DFT results

r2SCAN+rVV10 run on ordered W0.25Mo0.75Te0.5Se0.5S [P3m1, No. 156] finished: CV at 50 K = 13.5 J/(mol K), CV at 100 K = 35.1 J/(mol K), CV at 200 K = 58.5 J/(mol K), CV at 298 K = 66.6 J/(mol K), CV at 600 K = 72.6 J/(mol K), CV at 1000 K = 74.1 J/(mol K)
r2SCAN+U run on Ni2Ge3O8 [C2/m] finished: CV at 50 K = 20 J/(mol K), CV at 100 K = 74 J/(mol K), CV at 200 K = 172 J/(mol K), CV at 298 K = 231 J/(mol K), CV at 600 K = 295 J/(mol K), CV at 1000 K = 313 J/(mol K)
DFT (r2SCAN) run on Sr2NBr [R-3m, No. 166] finished: CV at 50 K = 34.4 J/(mol K), CV at 100 K = 65.2 J/(mol K), CV at 200 K = 86.8 J/(mol K), CV at 298 K = 93.2 J/(mol K), CV at 600 K = 98.0 J/(mol K), CV at 1000 K = 99.2 J/(mol K)
r2SCAN+U run on potassium jarosite (KFe3(SO4)2(OH)6) finished: CV at 50 K = 57 J/(mol K), CV at 100 K = 156 J/(mol K), CV at 200 K = 299 J/(mol K), CV at 298 K = 390 J/(mol K), CV at 600 K = 517 J/(mol K), CV at 1000 K = 575 J/(mol K)
r2SCAN+U run on NiCoFeO4 [Imma, No. 74] finished: CV at 50 K = 9.1 J/(mol K), CV at 100 K = 37.8 J/(mol K), CV at 200 K = 95.2 J/(mol K), CV at 298 K = 128.1 J/(mol K), CV at 600 K = 160.3 J/(mol K), CV at 1000 K = 169.4 J/(mol K)
r2SCAN+rVV10 run on Sr2CaTe3 [Immm, No. 71] finished: CV at 50 K = 75.6 J/(mol K), CV at 100 K = 121.8 J/(mol K), CV at 200 K = 141.6 J/(mol K), CV at 298 K = 145.8 J/(mol K), CV at 600 K = 148.8 J/(mol K), CV at 1000 K = 149.4 J/(mol K)
r2SCAN+rVV10 run on In2HfSe3 [P2_1/m, No. 11] finished: CV at 50 K = 78.6 J/(mol K), CV at 100 K = 120.6 J/(mol K), CV at 200 K = 141.0 J/(mol K), CV at 298 K = 145.8 J/(mol K), CV at 600 K = 148.8 J/(mol K), CV at 1000 K = 149.4 J/(mol K)
r2SCAN+rVV10 run on K2NiF4-type Cs2CdCl4 [I4/mmm, No. 139] finished: CV at 50 K = 93.8 J/(mol K), CV at 100 K = 140.0 J/(mol K), CV at 200 K = 163.8 J/(mol K), CV at 298 K = 169.4 J/(mol K), CV at 600 K = 173.6 J/(mol K), CV at 1000 K = 174.3 J/(mol K)
r2SCAN+rVV10 run on Y2MgSe4 spinel finished: CV at 50 K = 58.1 J/(mol K), CV at 100 K = 118.3 J/(mol K), CV at 200 K = 156.1 J/(mol K), CV at 298 K = 165.9 J/(mol K), CV at 600 K = 172.2 J/(mol K), CV at 1000 K = 173.6 J/(mol K)
DFT (r2SCAN) run on NaBS2O8 [P2/c, No. 13] finished: CV at 50 K = 35 J/(mol K), CV at 100 K = 77 J/(mol K), CV at 200 K = 136 J/(mol K), CV at 298 K = 178 J/(mol K), CV at 600 K = 247 J/(mol K), CV at 1000 K = 277 J/(mol K)
r2SCAN+rVV10 run on GeF2 [P2_12_12_1, No. 19] finished: CV at 50 K = 21.6 J/(mol K), CV at 100 K = 41.4 J/(mol K), CV at 200 K = 59.4 J/(mol K), CV at 298 K = 66.6 J/(mol K), CV at 600 K = 72.6 J/(mol K), CV at 1000 K = 74.1 J/(mol K)
DFT (r2SCAN) run on CuSb3(PO4)6 [R3, No. 146] finished: CV at 50 K = 71 J/(mol K), CV at 100 K = 204 J/(mol K), CV at 200 K = 411 J/(mol K), CV at 298 K = 541 J/(mol K), CV at 600 K = 724 J/(mol K), CV at 1000 K = 796 J/(mol K)
DFT (r2SCAN) run on CuRhF6 [R-3, No. 148] finished: CV at 50 K = 22.4 J/(mol K), CV at 100 K = 69.6 J/(mol K), CV at 200 K = 133.6 J/(mol K), CV at 298 K = 162.4 J/(mol K), CV at 600 K = 188.8 J/(mol K), CV at 1000 K = 195.2 J/(mol K)
r2SCAN+U run on Ni2VO3(PO4) [Cm, No. 8] finished: CV at 50 K = 25 J/(mol K), CV at 100 K = 78 J/(mol K), CV at 200 K = 150 J/(mol K), CV at 298 K = 190 J/(mol K), CV at 600 K = 243 J/(mol K), CV at 1000 K = 262 J/(mol K)
r2SCAN+rVV10 run on BaLaAgSe2S [Cmcm, No. 63] finished: CV at 50 K = 66.6 J/(mol K), CV at 100 K = 112.8 J/(mol K), CV at 200 K = 138.0 J/(mol K), CV at 298 K = 144.0 J/(mol K), CV at 600 K = 148.2 J/(mol K), CV at 1000 K = 149.4 J/(mol K)
DFT (r2SCAN) run on Gd3AlO6 [Cmc2_1, No. 36] finished: CV at 50 K = 33 J/(mol K), CV at 100 K = 84 J/(mol K), CV at 200 K = 157 J/(mol K), CV at 298 K = 194 J/(mol K), CV at 600 K = 232 J/(mol K), CV at 1000 K = 243 J/(mol K)